First-principles data

Within r2SCAN, C2GePTa4 in P-6m2 (remark: metallic, and in good metals electrons carry most of the heat) is found to have an electronic thermal conductivity from the Wiedemann–Franz law at 300 K of 34 W m⁻¹ K⁻¹, a K/G of 1.70, a vl of 5.77 km s⁻¹, a transverse acoustic velocity of 3.31 km s⁻¹, a mean sound speed of 3.68 km s⁻¹, a T_Debye of 456 K and an amorphous limit of the lattice thermal conductivity of 1.2 W m⁻¹ K⁻¹.
HfZr2N3 in P-3m1 was studied in r2SCAN (remark: metallic, and in good metals electrons carry most of the heat), where its electronic thermal conductivity from the Wiedemann–Franz law at 300 K equals 43 W m⁻¹ K⁻¹, its K/G equals 1.69, its vl equals 7.15 km s⁻¹, its transverse acoustic velocity equals 4.12 km s⁻¹, its mean sound speed equals 4.57 km s⁻¹, its T_Debye equals 596 K and its amorphous limit of the lattice thermal conductivity equals 1.6 W m⁻¹ K⁻¹.
C3O2Zr6 in C2/m was studied in r2SCAN (remark: metallic, and in good metals electrons carry most of the heat), where its electronic thermal conductivity from the Wiedemann–Franz law at 300 K equals 24 W m⁻¹ K⁻¹, its K/G equals 1.64, its vl equals 7.18 km s⁻¹, its transverse acoustic velocity equals 4.16 km s⁻¹, its mean sound speed equals 4.62 km s⁻¹, its T_Debye equals 574 K and its amorphous limit of the lattice thermal conductivity equals 1.5 W m⁻¹ K⁻¹.
VMo7 in P4/mmm was studied in r2SCAN (remark: metallic, and in good metals electrons carry most of the heat), where its electronic thermal conductivity from the Wiedemann–Franz law at 300 K equals 110 W m⁻¹ K⁻¹, its K/G equals 2.20, its vl equals 6.58 km s⁻¹, its transverse acoustic velocity equals 3.50 km s⁻¹, its mean sound speed equals 3.91 km s⁻¹, its T_Debye equals 469 K and its amorphous limit of the lattice thermal conductivity equals 1.2 W m⁻¹ K⁻¹.
Al3NbPd2 in P4/mmm was studied in r2SCAN (remark: metallic, and in good metals electrons carry most of the heat), where its κe at 300 K (Wiedemann–Franz, PBEsol) equals 39 W m⁻¹ K⁻¹, its K/G equals 2.51, its vl equals 5.96 km s⁻¹, its transverse acoustic velocity equals 3.04 km s⁻¹, its mean sound speed equals 3.41 km s⁻¹, its T_Debye equals 411 K and its amorphous limit of the lattice thermal conductivity equals 1.1 W m⁻¹ K⁻¹.
HfPd2Sr in P4/mmm was studied in r2SCAN (remark: metallic, and in good metals electrons carry most of the heat), where its electronic thermal conductivity from the Wiedemann–Franz law at 300 K equals 46 W m⁻¹ K⁻¹, its K/G equals 2.50, its vl equals 3.71 km s⁻¹, its transverse acoustic velocity equals 1.89 km s⁻¹, its mean sound speed equals 2.12 km s⁻¹, its T_Debye equals 227 K and its amorphous limit of the lattice thermal conductivity equals 0.54 W m⁻¹ K⁻¹.
Within r2SCAN+rVV10, SrLaCu2Sb2 in P-3m1 (remark: metallic, and in good metals electrons carry most of the heat) is found to have a Wiedemann–Franz estimate of the electron thermal conductivity in r2SCAN at 300 K of 8.2 W m⁻¹ K⁻¹, a K/G of 1.60, a vl of 4.30 km s⁻¹, a transverse acoustic velocity of 2.51 km s⁻¹, a mean sound speed of 2.78 km s⁻¹, a T_Debye of 283 K and an amorphous limit of the lattice thermal conductivity of 0.60 W m⁻¹ K⁻¹.
La2ZnN2 in I4/mmm was studied in r2SCAN (remark: metallic, and in good metals electrons carry most of the heat), where its κe at 300 K (Wiedemann–Franz, PBEsol) equals 22 W m⁻¹ K⁻¹, its K/G equals 1.68, its vl equals 5.28 km s⁻¹, its transverse acoustic velocity equals 3.04 km s⁻¹, its mean sound speed equals 3.38 km s⁻¹, its T_Debye equals 383 K and its amorphous limit of the lattice thermal conductivity equals 0.92 W m⁻¹ K⁻¹.